DFT results

crystal, space group, method, unit cell volume (Z = 4) [Å³]
Ti3SiB, "Cmcm, No. 63", r2SCAN+SOC, 283.4